When the F_Te defect in Al1 Sb1 Te1 Zn1 (space group R3m, no. 160) (Δμ at the growth limit of lowest defect ΔHf) is calculated with r2SCAN+rVV10 with HSE06 band edges, the defect formation energy of the +1 charge state for EF at the valence band edge is 1.53 eV, the defect formation energy of the 0 charge state for EF at the valence band edge is 3.14 eV, the defect formation energy of the -1 charge state for EF at the valence band edge is 3.62 eV, the defect formation energy of the -2 charge state for EF at the valence band edge is 5.57 eV and the defect formation energy of the -3 charge state for EF at the valence band edge is 7.30 eV. We ran r2SCAN with HSE06 band edges on the Er_Sr defect in orthorhombic Sr2Si (Wyckoff 4c, x = 0.15, y = 0.25, z = 0.58, in the chemical potential limit that most favors the defect) (remark: further charges may be stable) and found that its defect formation energy of the +1 charge state for EF at the valence band edge is -0.43 eV and its defect formation energy of the 0 charge state for EF at the valence band edge is 0.38 eV. We ran r2SCAN with HSE06 band edges on the Sn_S defect in S2 Sn1 (space group Fd-3m, no. 227) (Δμ at the growth limit of lowest defect ΔHf) (remark: further charges may be stable) and found that its defect formation energy of the -2 charge state for EF at the valence band edge is 6.50 eV. We ran r2SCAN with HSE06 band edges on the N_O defect in Li14 O14 Pb3 Rb2 (space group Immm, no. 71) (Wyckoff 8l, (x, y, z) = (0, 0.19, 0.37), allowed chemical potentials minimizing the defect's ΔHf) (remark: further charges may be stable) and found that its defect formation energy of the +3 charge state for EF at the valence band edge is 1.75 eV, its defect formation energy of the +2 charge state for EF at the valence band edge is 2.53 eV, its defect formation energy of the +1 charge state for EF at the valence band edge is 3.64 eV, its defect formation energy of the 0 charge state for EF at the valence band edge is 4.66 eV and its defect formation energy of the -1 charge state for EF at the valence band edge is 6.58 eV. We ran r2SCAN with HSE06 band edges on the Va_Na defect in Na1 O8 Pr1 Se2 (space group P-1, no. 2) (in equilibrium with the host's decomposition products) (remark: further charges may be stable) and found that its defect formation energy of the 0 charge state for EF at the valence band edge is 2.06 eV and its defect formation energy of the -1 charge state for EF at the valence band edge is 3.54 eV. We ran r2SCAN+rVV10 with HSE06 band edges on Se vacancy in KLi2AsSe4 (space group I-42m) (in the growth that favours it most) (remark: further charges may be stable) and found that its defect formation energy of the +2 charge state for EF at the valence band edge is 0.50 eV, its defect formation energy of the +1 charge state for EF at the valence band edge is 0.38 eV and its defect formation energy of the 0 charge state for EF at the valence band edge is 0.74 eV. We ran r2SCAN with HSE06 band edges on the O_S defect in skutterudite Co2Ge3S3 (18f position, fractional coordinates 0.05, 0.45, 0.1, synthesis conditions most favouring the defect) (remark: further charges may be stable) and found that its defect formation energy of the +1 charge state for EF at the valence band edge is 1.82 eV, its defect formation energy of the 0 charge state for EF at the valence band edge is 1.43 eV and its defect formation energy of the -2 charge state for EF at the valence band edge is 3.88 eV. When the Va_Cu defect in Cu4 Na2 S3 (space group C2/m, no. 12) (4i site at (0.48, 0, 0.62), under the growth conditions most favorable for the defect) is calculated with r2SCAN with HSE06 band edges, the defect formation energy of the 0 charge state for EF at the valence band edge is 0.06 eV and the defect formation energy of the -1 charge state for EF at the valence band edge is 0.09 eV. When the Zn_Mg defect in Mg1 Se2 Zn1 (space group Pmn2_1, no. 31) (Δμ at the growth limit of lowest defect ΔHf) is calculated with r2SCAN+rVV10 with HSE06 band edges, the defect formation energy of the 0 charge state for EF at the valence band edge is -0.02 eV. When the Va_N defect in C16H12N2O8 (space group P-1, no. 2) (2i site at (0.23, 0.19, 0.63), in equilibrium with the host's decomposition products) is calculated with r2SCAN+rVV10 with HSE06 band edges, the defect formation energy of the 0 charge state for EF at the valence band edge is 0.48 eV and the defect formation energy of the -1 charge state for EF at the valence band edge is 3.38 eV.